First-principles data

Crystal & Symmetry & System & Theory & Remark & Result \\
\hline
Lu-Li compound LuLi$_4$ & I4/m, tetragonal & - & PBEsol & - & elastic constant C33 35.62 GPa; elastic constant C44 14.18 GPa; Poisson's ratio (Hill average) 0.286; longitudinal speed of sound in a polycrystal 3.267 km/s; transverse speed of sound in a polycrystal 1.790 km/s; elastic Debye temperature 215.4 K \\
hafnium titanium nitride (Hf$_2$Ti$_2$N$_3$) & I4/mmm, tetragonal & - & MACE-MPA-0 (machine-learned potential) & - & lowest optical phonon at the zone centre (negative if imaginary) 138.5 cm⁻¹ \\
Li2BaSb2 & I4/mmm & - & HSE06 & - & calculated least direct gap 0.83 eV; calculated band gap with spin-orbit coupling 0.14 eV; calculated least direct gap with spin-orbit coupling 0.62 eV \\
BiO$_4$N & Pcca, orthorhombic & vacancy on the oxygen sublattice, 4d (0.25, 0, 0.01), μ$_i$ fixed by equilibrium with the decomposition products & r2SCAN+rVV10 with HSE06 band edges & further charges may be stable & formation energy with Fermi level in mid gap 2.97 eV \\
Y$_4$Sb$_3$P & Cmmm, orthorhombic & - & r2SCAN+rVV10 & metallic, and in good metals electrons carry most of the heat & bulk over shear modulus 1.57; longitudinal sound speed 4.83 km/s; transverse sound speed 2.84 km/s; mean sound speed 3.15 km/s; Debye temperature 309 K; minimum lattice thermal conductivity 0.64 W/(m K) \\
tantalum arsenide (Ta$_2$As) & Pnnm, orthorhombic & (110) surface, terminated by Ta$_2$As over Ta & r2SCAN & - & work function 4.46 eV \\
B$_3$P$_2$As & Pmm2, orthorhombic & at a pressure of 16 GPa & PBEsol & without LO-TO splitting & highest zone-center phonon 874 cm-1 \\
barium platinum germanide (BaPtGe$_3$) & I4mm, tetragonal & - & r2SCAN, from the optical spectrum & - & plasma energy of the free electrons 4.67 eV \\
C$_{15}$H$_{10}$Cl$_2$O & P-1, triclinic & substitutional fluorine impurity at the oxygen site & r2SCAN+rVV10 with HSE06 band edges & further charges may be stable & unpaired electrons (charge +1) 0.00; unpaired electrons (charge 0) 1 \\
C$_{14}$H$_9$NOS & P2$_1$, monoclinic & - & r2SCAN+rVV10 & - & distance to the next valence band 0.00 eV \\
rubidium potassium zirconium bromide (RbKZrBr$_6$) & P-31c, trigonal & - & HSE06 & - & calculated band gap 4.06 eV \\
NiAsS & Pmn21 & - & PBEsol & - & bulk modulus 130 GPa \\
Y$_2$SiO$_4$S & Pbcm, orthorhombic & - & r2SCAN & - & hole Frohlich coupling 3.45; hole polaron binding 194 meV; mean longitudinal polar phonon 53 meV \\
IrP$_3$(100)/Ba$_2$SnO$_4$(001) junction & - & - & r2SCAN+rVV10 with HSE06 band edges & - & valence offset (film less substrate) 3.83 eV; conduction offset (film less substrate) 0.105 eV \\
ZnGe0.5Si0.5As2 & I-42d & random alloy & r2SCAN & - & mean nearest neighbour distances (Ge–As) 2.44 Å; mean nearest neighbour distances (Si–As) 2.37 Å \\
Ca-Bi compound Ca$_5$Bi & Cmmm, orthorhombic & - & r2SCAN & - & mean Bader basin volume (Ca) 28.0 Å³; mean Bader basin volume (Bi) 64.2 Å³ \\